Computed values

tetragonal Ta4Rh (I4/m) / PBEsol+DMFT / electronic heat capacity coefficient γ 8.585 mJ/(mol K²)
rhombohedral RuCo3Ni3 (R3m) / PBEsol+DMFT / electronic heat capacity coefficient γ 93.87 mJ/(mol K²)
Mn6O (P-31m) / PBEsol+DMFT / electronic heat capacity coefficient γ 36.015 mJ/(mol K²)
(111) L12 VCo3 surface, film 8.0 angstroms in thickness / PBEsol+DMFT / electronic heat capacity coefficient γ 22.344 mJ/(mol K²)
monoclinic Ag2Co8Ni (C2/m) / PBEsol+DMFT / electronic heat capacity coefficient γ 350.8 mJ/(mol K²)
hexagonal NbCrSi (P-62m) / PBEsol+DMFT / electronic heat capacity coefficient γ 4.965 mJ/(mol K²)
hexagonal BaNi3Ag2 (P6/mmm), at the lattice parameters of BaPt3Ag2 / PBEsol+DMFT / electronic heat capacity coefficient γ 54.858 mJ/(mol K²)
monoclinic ZrV2S2Se4 (C2) / PBEsol+DMFT / electronic heat capacity coefficient γ 52.731 mJ/(mol K²)
tetragonal Nb3Fe2Cu (P4/mmm) / PBEsol+DMFT / electronic heat capacity coefficient γ 34.782 mJ/(mol K²)
tetragonal Zr2TiAu (P4/mmm) / PBEsol+DMFT / electronic heat capacity coefficient γ 9.812 mJ/(mol K²)
La2Cr2CSi2 (I4/mmm) / PBEsol+DMFT / electronic heat capacity coefficient γ 17.920 mJ/(mol K²)
hexagonal Co5Al (P-62m), (0001)-plane biaxial strain: -1% / PBEsol+DMFT / electronic heat capacity coefficient γ 62.46 mJ/(mol K²)
RuBC (Pmm2), 1 + 1 superlattice / PBEsol+DMFT / electronic heat capacity coefficient γ 5.559 mJ/(mol K²)
tetragonal TaRh2Al (P4/mmm) / PBEsol+DMFT / electronic heat capacity coefficient γ 4.700 mJ/(mol K²)
orthorhombic CoSi (Pnma) / PBEsol+DMFT / electronic heat capacity coefficient γ 4.652 mJ/(mol K²); vs experimental value: CoSi (B20, P213): Sommerfeld coefficient = 1.1 mJ/(mol K²)
cubic ZrAuNi4 (F-43m) / PBEsol+DMFT / electronic heat capacity coefficient γ 14.010 mJ/(mol K²)